DFT results

## Mn3(AsO4)2 (P21/c)
r2SCAN+U results
magnetic moment: 0.38 μB/atom

## tetragonal Ta2MoZn (P4/mmm)
PET-MAD-S 1.6 (machine-learned potential) results
lowest optical phonon at the zone centre (negative if imaginary): 98.36 cm⁻¹

## orthorhombic C5H7NO3 (Fdd2)
r2SCAN+rVV10 results
energy above hull: 192 meV/atom
cohesive energy: 4.73 eV/atom
density: 1.51 g/cm³

## hexagonal NaCuS (P6_3/mmc)
r2SCANh results
calculated smallest direct gap: 1.493 eV

## single-layer MoSi2N4/AuIn2(111) interface
r2SCAN+rVV10 with HSE06 band edges results
remark: this method failed a lab check: a barrier's change between two contacts, against spectra
electron barrier: 0.243 eV
hole barrier: 2.134 eV

## orthorhombic Tl2CuCdCl5 (Cmc2_1)
r2SCAN+rVV10 results
energy above hull: 24 meV/atom
cohesive energy: 3.02 eV/atom
density: 5.52 g/cm³
formation energy with spin-orbit coupling: -1.117 eV/atom

## rhombohedral ordered AlP0.6Sb0.4 (R3m)
DFT-PBEsol results
lowest optical phonon at the zone centre (negative if imaginary): 40.25 cm⁻¹
mean lattice thermal conductivity at 300 K: 22.94 W/(m K)
lattice thermal conductivity across the c axis at 300 K: 28.23 W/(m K)
mean lattice thermal conductivity at 300 K with a single isotope of each element: 23.19 W/(m K)

## TcRu2RhB4 (P-6m2)
DFT-PBEsol results
volume: 10.1 Å³/atom